Simulation summary

formula; space group; method; result
Nb₂Cr₃Mo; R-3m; r2SCAN; "volume of the conventional unit cell (hexagonal axes) 263.2 Å³; number of formula units Z 3"
Bi5As4Te; Immm; SevenNet-l3i5 (machine-learned potential); "unit-cell volume 575.3 Å³; number of formula units Z 2"
ScAlTaNbO₈; Cm; r2SCAN; "cell volume 306.5 Å³; number of atoms in the cell 24"
TaWSiC₃; Cm; PBEsol; "unit cell volume (12 atoms) 147.0 Å³; volume per atom 12.25 Å³"
CaZn₂Si₂; I4/mmm; PBEsol; "unit-cell volume 175.3 Å³; number of formula units Z 2"
GeSi2As3; C2/m; r2SCAN+D4; "unit cell volume 559.7 Å³; number of formula units Z 4"
In₃GaN₄; Cm; r2SCAN+rVV10; "cell volume 229.8 Å³; number of formula units Z 2"
Ca₇Zn₁₆SiSb₁₆; C2/m; HSEsol; "cell volume 1954 Å³; number of atoms in the cell 80"
Al₂Sn; Fm-3m; r2SCAN; "cell volume (Z = 4) 293.4 Å³; volume per atom 24.45 Å³"
Ag₂Sn₃; P-3m1; MACE-MPA-0 (machine-learned potential); unit cell volume (5 atoms) 127.3 Å³
SnBeS2; P4mm; vdW-DF-cx; "unit cell volume (Z = 1) 78.23 Å³; volume per atom 19.56 Å³"
CdAsP; I2₁2₁2₁; PET-OMat-S (machine-learned potential); conventional cell volume (Z = 4) 298.0 Å³
FeSbSe; P2₁/c; r2SCAN; cell volume (Z = 4) 215.8 Å³
InGa₂P₃; P3m1; PW91; "conventional cell volume 138.3 Å³; number of formula units Z 1; volume per atom 23.04 Å³"
Ti5Al2CN2; R-3m; rev-vdW-DF2; "unit-cell volume (hexagonal axes) 378.6 Å³; number of formula units Z 3"
Ca2CoNiIn4; Amm2; PBEsol; unit cell volume (Z = 2) 330.8 Å³
PbF₃; R-3; r2SCAN; "unit cell volume (hexagonal axes) 437.5 Å³; number of formula units Z 6; volume per atom 18.23 Å³"
PrPa₁₅N₁₆; Im-3m; PBEsol; unit cell volume (64 atoms) 950.4 Å³
Sr2YNi2GaO7; Ima2; r2SCAN+U; unit-cell volume (Z = 4) 679.1 Å³
Ni₄GeSi; P4/mmm; HSE06; "cell volume V 75.50 Å³; number of atoms in the cell 6"
SrNiCuSi; R3m; r2SCAN; "volume of the unit cell (hexagonal axes) 226.7 Å³; number of atoms in the cell 12; volume per atom 18.89 Å³"
Ge₅Sn; Imm2; PBE; unit cell volume (12 atoms) 310.1 Å³
SrTa₂Si₂C; P4/mmm; PBEsol; "cell volume V (6 atoms) 104.9 Å³; volume per atom 17.48 Å³"
Sc3In3UTe8; R-3m; r2SCAN+rVV10; "cell volume (hexagonal axes) 1437 Å³; number of atoms in the cell 45"